| compound | space group | method | single-crystal elastic constant C44 [GPa] | single-crystal elastic constant C55 [GPa] | single-crystal elastic constant C66 [GPa] |
|---|---|---|---|---|---|
| orthorhombic Ba<sub>2</sub>GeN<sub>2</sub> | #64 | DFT-r2SCAN | 20.2 | 11.5 | 19.9 |